Computed values

Q: What does HSE06+SOC give for the Si₁₋ₓGeₓ (x = 0.59375)/silicon heterojunction grown on Si(110)?
A: The electron barrier from the first layer into the second is -0.136 eV, the hole barrier from the first layer into the second is 0.643 eV, the calculated first layer's gap is 0.616 eV and the calculated second layer's gap is 1.123 eV.

Q: What does r2SCAN+rVV10 give for CuClF₁₀ [P2₁/c]?
A: The net moment is 0.00 μB/atom.

Task: estimate the DFT-HSE06 result for Ge on the As site (Ge(As)) in Sc₂AsO [R-3m] (1 of 7 replaced).
Answer: density of states within about 0.4 eV of the Fermi level 0.307 states/eV per atom

Task: estimate the HSE12s result for SrNiCuZn [R3m].
Answer: density of states within about 0.2 eV of the Fermi level 0.383 states/eV per atom and mean Fermi velocity 6.706 10⁵ m/s

Q: What does DFT-r2SCAN give for KNaSnF6 [Pna21]?
A: The electrons per atom (filled shells, K 3p) is 6.0, the band centre from the valence band top (filled shells, K 3p) is -8.68 eV, the electrons per atom (filled shells, Sn 5s) is 0.5, the band centre from the valence band top (filled shells, Sn 5s) is -4.75 eV, the electrons per atom (filled shells, Sn 5p) is 0.7 and the band centre from the valence band top (filled shells, Sn 5p) is -2.50 eV.

Task: estimate the BLYP result for GaAlPN [Pmm2].
Answer: volume 16.4 Å³/atom

Q: What does r2SCAN+rVV10 give for beta-AgIO₃?
A: The electrons per atom (filled shells, Ag 4d) is 9.9, the band centre from the valence band top (filled shells, Ag 4d) is -1.61 eV, the electrons per atom (filled shells, I 5p) is 2.2, the band centre from the valence band top (filled shells, I 5p) is -5.76 eV, the electrons per atom (filled shells, O 2p) is 4.9 and the band centre from the valence band top (filled shells, O 2p) is -3.28 eV.

Q: What does r2SCAN+U+rVV10 give for CsWOBr₄ [C2]?
A: The largest spin moment within a sphere is 0.35 μB.

Q: What does r2SCAN+U give for KFeP₂O₇ [P2₁/c]?
A: The density is 3.05 g/cm³ and the energy above competing phases is -42 meV/atom.

Q: What does r2SCAN+rVV10 with HSE06 band edges give for a vacant Ba site (Va(Ba)) in Ba₂BiInS₅ [Cmc2₁] (4a site (0, 0.13, 0.37), most favorable growth conditions for the defect) (remark: further charges may be stable)?
A: The formation energy with Fermi level at valence band top (charge +4) is 1.17 eV, the formation energy with Fermi level at valence band top (charge +2) is 0.64 eV, the formation energy with Fermi level at valence band top (charge +1) is 2.23 eV, the formation energy with Fermi level at valence band top (charge 0) is 2.04 eV and the formation energy with Fermi level at valence band top (charge -2) is 3.34 eV.

Task: estimate the r2SCAN+rVV10 result for Pb2GeSbS5 [Cmc21].
Answer: electrons per atom (filled shells, Pb 6s) 2.0, band centre from the Fermi level (filled shells, Pb 6s) -8.41 eV, electrons per atom (filled shells, Pb 6p) 1.5, electrons per atom (filled shells, Ge 4s) 1.4, band centre from the Fermi level (filled shells, Ge 4s) -9.59 eV and electrons per atom (filled shells, Ge 4p) 2.2

Q: What does DFT-r2SCAN give for PtAg₃ [Pm-3m] (+3% uniaxial deformation along [111], cell otherwise fixed) (remark: doubtful: differences from other cells or methods may come from unequal k-meshes, smearings or other settings; without LO-TO splitting)?
A: The top optical phonon is 167 cm-1.

Task: estimate the DFT-r2SCAN result for La₄Sn₂O [I4/mmm].
Answer: elastic constant (C11) 122 GPa, elastic constant (C12) 42.0 GPa, elastic constant (C13) 39.8 GPa, elastic constant (C33) 83.6 GPa, elastic constant (C44) 23.8 GPa and elastic constant (C66) 40.4 GPa

Task: estimate the r2SCAN+rVV10 on a learned potential's paths result for Cu migration by the interstitial mechanism in Cu2HgSnTe4 [I-42m] (path: the easiest).
Answer: migration barrier 0.24 eV

Task: estimate the DFT-r2SCAN result for SrMg₂P₂ [P-3m1] (T/K = 600).
Answer: lattice thermal conductivity (a) 3.9 W/(m K), lattice thermal conductivity (b) 3.9 W/(m K) and lattice thermal conductivity (c) 3.0 W/(m K)

Task: estimate the r2SCAN+SOC result for CB electrons in α-Si₃N₄ [P31c].
Answer: highest power factor over relaxation time (300 K) 7.3 ×10¹⁰ W/(m K² s), highest power factor over relaxation time (600 K) 23 ×10¹⁰ W/(m K² s) and highest power factor over relaxation time (900 K) 40 ×10¹⁰ W/(m K² s)

Q: What does r2SCAN+U give for Ba3Cr2PuO9 [P-3m1]?
A: The distance to the next valence band of its spin is 0.00 eV.

Task: estimate the DFT-HSE06 result for Ba3LuIr2O9 [P63/mmc].
Answer: sizes of the largest moments within atomic spheres (Ir) 0.19 μB

Task: estimate the DFT-r2SCAN result for Nb₃Mn₃C [I4₁md].
Answer: energy of formation -0.27 eV/atom

Task: estimate the DFT-r2SCAN result for LiTlTeS3 [Cmcm].
Answer: interband ε2 (0.5 eV) 7.2, interband ε2 (0.75 eV) 4.5, interband ε2 (1 eV) 3.9, interband ε2 (1.25 eV) 3.8, interband ε2 (1.5 eV) 3.6 and interband ε2 (2 eV) 7.8

Task: estimate the DFT-HSE06 result for Be on the B site (Be(B)) in YBS₃O₁₂ [C2/c] (remark: further charges may be stable).
Answer: transition level above valence band (0/-1) 0.74 eV and transition level below conduction band (0/-1) 6.83 eV

Task: estimate the r2SCAN+U+rVV10 result for KMgCrBr₆ [P-31c].
Answer: calculated least direct gap 2.35 eV

Task: estimate the DFT-HSE06 result for Zn on the Si site (Zn(Si)) in α-quartz SiO₂.
Answer: zero phonon line (electron capture at charge -1) 4.54 eV, relaxation energy (electron capture at charge -1) 0.85 eV, mean phonon energy (electron capture at charge -1) 108 meV, lower bound on the Huang Rhys factor (electron capture at charge -1) 7.9, classical barrier to nonradiative capture (electron capture at charge -1) 3.99 eV and emission peak if radiative (electron capture at charge -1) 3.69 eV

Task: estimate the PET-OMat-S (machine-learned potential) result for Sn₂ZnBi₂ [I4/mmm].
Answer: lowest optical phonon at the zone centre (negative if imaginary) -66.90 cm⁻¹

Q: What does r2SCAN+rVV10 give for Cs₃CaPb₂Cl₉ [P-3m1]?
A: The calculated least direct gap with spin-orbit coupling is 2.79 eV.

Task: estimate the DFT-r2SCAN result for DyNiAl₄ [Cmcm].
Answer: mean interband ε2 from 800 to 2500 nm 37

Q: What does r2SCAN+U+rVV10 give for C₁₄H₂₈CoN₂O₁₂ [P-1]?
A: The other spins edge below the valence band top is 0.12 eV and the other spins edge above the conduction band bottom is 0.02 eV.

Task: estimate the DFT-r2SCAN result for Np₂Ru₃Si [R-3m].
Answer: smallest cell that fits diamond(001) within 2% 95 Å² and strain at the best simple match to diamond(001) 9.1 %

Task: estimate the r2SCAN+rVV10 result for niobium monoxide (110) (Pm-3m)/niobium digermanide (10-10) (P6₂22).
Answer: work of separation 2.15 J/m², shortest distance across 2.04 Å and contact potential -1.26 eV

Q: What does MS2 give for a neutral Cu-on-As antisite defect (Cu(As)) (next to 3 Ni) in Sr₂NiCuAs₂ [P-6m2] (supercell size: 24 atoms, reference: pure elements) (remark: doubtful: it includes the strain energy of another functional's geometry)?
A: The defect formation energy is 3.23 eV.

Task: estimate the r2SCAN shifted to the HSE06 gap result for Cs₃EuSb₂O₆ [P-3m1].
Answer: refractive index at 589 nm (across c) 2.15 and refractive index at 589 nm (along c) 1.93

Task: estimate the DD-RSH-CAM result for an interstitial H atom (Hᵢ) in AgIn₅Se₈ [P-42m].
Answer: transition level above valence band (+1/0) 1.49 eV and transition level below conduction band (+1/0) 0.02 eV